DFT results

When the Ba2Cu2O5(100) surface (Pna21, #33) (outermost layer O (out of BaO), subsurface Cu, Ba (out of BaO) and O) is calculated with DFT-r2SCAN, the surface energy is 1.08 J/m².
When the TiNbN2(20-21) surface (P63/mmc, #194) is calculated with DFT-PBEsol, the surface energy is 2.21 J/m².
We ran r2SCAN+rVV10 on the LiPbP3O9(001) surface (P-1, #2) and found that its surface energy is 0.56 J/m².
We ran r2SCAN+rVV10 on the (01-1) surface of B2P2H7F3 (P1) and found that its surface energy is 0.13 J/m².